First-principles data

Crystal & Symmetry & Method & Remark & Excess enthalpy over a mechanical mixture of Imm2 GaIn4N5 and Imm2 GaIn4As5 [meV atom⁻¹] \\
\hline
In4GaAs4N & Imm2 & PET-OMat-S (machine-learned potential) & doubtful: the cell and its end members may not have kept one structure & 128.1 \\